First-principles data

When Al3GaO6 (R-3) is calculated with DFT (r2SCAN), the r2SCAN electronic dielectric constant is 3.28.
We ran DFT (r2SCAN) on InCu4Zr (F-43m) and found that its electronic density of states at the Fermi level N(E_F) is 0.53 per eV per atom.
We ran HSE12 on BaGaAlTe4 (P4/nbm) and found that its calculated minimum direct band gap is 1.990 eV.
We ran r2SCAN+rVV10 on AsP3 (Pm) and found that its calculated smallest direct band-gap energy E_g,dir is 0.20 eV.
When Ti3Bi6TeO18 (P1) is calculated with DFT (r2SCAN), the K/G is 1.47, the v_l is 4.30 km/s, the v_t is 2.57 km/s, the average sound velocity is 2.85 km/s, the Debye temperature (Θ_D) is 359 K and the minimum phonon thermal conductivity is 0.95 W m-1 K-1.
When In4Ag4Ba (P4_2/nmc) is calculated with DFT (r2SCAN), the intensity reflection coefficient at 450 nm is 66 %, the intensity reflection coefficient at 550 nm is 67 %, the intensity reflection coefficient at 633 nm is 69 % and the intensity reflection coefficient at 650 nm is 69 %.
We ran r2SCAN+rVV10 on C9H13NOS2 (P21/m) and found that its formation energy per atom is -0.17 eV/atom.
We ran MS0 on HfTi2Re (Immm) and found that its volume per atom is 17.3 Å³/atom.
We ran r2SCAN+U+rVV10 on CoCl2·H2O (Pna2_1) and found that its abs(C_Q) for O is 9.82 MHz and its highest O NQR frequency is 2.79 MHz.
When BaCaZr2O6 (Imm2) is calculated with r2SCAN, of the electrons alone, at long wavelengths, the RI is 2.095 and the double refraction is 0.002.
When AlB3NAs3 (Pm) is calculated with PET-OMat-S (machine-learned potential), the volume per atom is 14.4 Å³/atom.
When NbRh (P4/mmm) is calculated with hybrid DFT (HSE06), the softest optical mode frequency at q = 0 (negative if unstable) is 157.7 cm-1.
We ran MACE-MPA-0 (machine-learned potential) on dihafnium sulfide (P6_3/mmc) (-1.5% biaxial strain in the (0001) plane) and found that its volume per atom is 19.2 Å³/atom.
When Ba6K3SbAs2O3 (C2/m) is calculated with hybrid DFT (HSE06), the volume per atom is 29.4 Å³/atom.
When Al3MgSr (I-4m2) is calculated with DFT (PBEsol), the electronic density of states near the Fermi level (within about 0.2 eV) is 0.270 states/eV per atom, the G_VRH is 38.23 GPa, the E_Hill is 91.77 GPa, the elastic constant C11 is 85.29 GPa, the elastic constant C12 is 34.21 GPa and the elastic constant C13 is 27.16 GPa.
When RuCoLaBaO6 (I-4) is calculated with PBEsol+DMFT, the largest paramagnetic-state d-shell local moment at long times is 2.738 μ_B and the maximum short-time (τ = 0) d-shell moment is 2.789 μ_B.